Calculated properties

* SrSc2HfO6 in R-3: MACE-MPA-0 (machine-learned potential) volume of the unit cell (hexagonal axes) 460.3 Å³, number of atoms in the cell 30
* CaPtN in P42/mmc: r2SCAN volume of the unit cell (Z = 2) 100.9 Å³
* Pb2Mn2CrO9 in P-1: r2SCAN+U volume of the unit cell (28 atoms) 367.4 Å³
* FeRuAg2O8 in I-4: OFR2 volume of the unit cell 285.4 Å³, number of atoms in the cell 24
* In3AlGaN2P3 in Cm: PBE volume of the unit cell (Z = 2) 387.8 Å³
* technetium tetrachloride in Cmce: r2SCAN+rVV10 volume of the unit cell 458.2 Å³, number of atoms in the cell 20
* LaSc2AlO6 in Pmn21: PBEsol volume of the unit cell 236.3 Å³, number of formula units Z 2
* Ho6RhBi2 in P-62m: r2SCAN+rVV10 volume of the unit cell (Z = 1) 243.1 Å³
* Zn11Se10Cl2 in P-4m2: r2SCAN+rVV10 volume of the unit cell (23 atoms) 519.8 Å³
* Zn2BiS in R-3m: PBEsol volume of the unit cell (hexagonal axes, 12 atoms) 237.7 Å³, volume per atom 19.81 Å³
* 3R-gallium(II) selenide: HSE06+D3 volume of the unit cell (hexagonal axes, Z = 6) 300.6 Å³, volume per atom 25.05 Å³
* SrAl2SnO6 in I-42m: MACE-MPA-0+D3(BJ) (machine-learned potential) volume of the unit cell (20 atoms) 208.9 Å³